Rhodium substituting for tin in A15 V$_{3}$Sn [Pm-3n] (substituted fraction x = 1/8) was studied in vdW-DF2, where its DOS near E$_{F}$ (about ±0.4 eV) equals 1.284 states/eV per atom.
Within LDA, the V-Ni compound V$_{3}$Ni [Pm-3n] is found to have a DOS near E$_{F}$ (about ±0.4 eV) of 1.356 states/eV per atom.
Within PBEsol, Ag$_{3}$GeS$_{4}$ [Pmn2$_{1}$] (-1% uniaxial strain parallel to [001]) is found to have a DOS near E$_{F}$ (about ±0.4 eV) of 0.565 states/eV per atom, an energy relative to the unstrained structure of 0.483 meV atom⁻¹ and a uniaxial stress σ (positive in tension) of -0.681 GPa.
Within PBEsol, Sn$_{7}$Ge$_{3}$PbSi [P3m1] is found to have a DOS near E$_{F}$ (about ±0.4 eV) of 0.111 states/eV per atom, an isotropic shear modulus μ (Hill approximation) of 24.49 GPa, a VRH-averaged elastic modulus E of 62.60 GPa, an elastic modulus C$_{11}$ of 82.67 GPa, an elastic modulus C$_{12}$ of 31.43 GPa and an elastic modulus C$_{13}$ of 26.24 GPa.
Within r2SCAN, the Ag-In-Sn compound Ag$_{12}$InSn$_{2}$ [I4/m] is found to have a DOS near E$_{F}$ (about ±0.4 eV) of 0.258 states/eV per atom.
the Fe-Co-Pt compound FeCoPt$_{2}$ [Cmmm] was studied in BEEF-vdW, where its DOS near E$_{F}$ (about ±0.4 eV) equals 0.937 states/eV per atom, its electron spin polarization in an energy window around E$_{F}$ equals -60.16 % and its maximum atom-resolved spin moment equals 3.025 μB.
Mo5RuAgAl [Pmm2] was studied in LDA (remark: doubtful: the average over energy may be far from the value at the Fermi level itself, and can even change the other way), where its DOS near E$_{F}$ (about ±0.4 eV) equals 0.631 states/eV per atom.
Carbon substituting for nitrogen (5-fold site) in Nb$_{4}$N$_{5}$ (niobium nitride) [I4/m] (substituted fraction x = 1/20) was studied in HSE06, where its DOS near E$_{F}$ (about ±0.4 eV) equals 0.160 states/eV per atom.
Zn$_{2}$SnAs$_{3}$ (zinc tin arsenide) [Cc] was studied in r2SCAN, where its DOS near E$_{F}$ (about ±0.4 eV) equals 0.383 states/eV per atom.
Neutral antisite magnesium on the strontium sublattice (next to 12 Ag, 3 Mg and 1 Sr) in Sr-Mg-Ag compound Sr$_{3}$MgAg$_{8}$ [Cm] (36 atoms/cell) was studied in HSE06, where its DOS near E$_{F}$ (about ±0.4 eV) equals 0.400 states/eV per atom.
Within HSE12s, Ta4PdIr11 [Ama2] (far pair) is found to have a DOS near E$_{F}$ (about ±0.4 eV) of 0.276 states/eV per atom.
Within PBEsol, Hf3Zr2CrN6 [P2/m] (+2% uniaxial strain along [100]) (remark: doubtful) is found to have a DOS near E$_{F}$ (about ±0.4 eV) of 0.343 states/eV per atom, a maximum atom-resolved spin moment of 2.075 μB and an energy relative to the unstrained structure of -23.41 meV atom⁻¹.